First-principles data

r²SCAN with spin–orbit coupling predicts that In₃V₂F₉ [R-3c, #167] has an orbital moments (spins along c, V) of -0.026 μB and an orbital moments (spins along a, V) of -0.039 μB.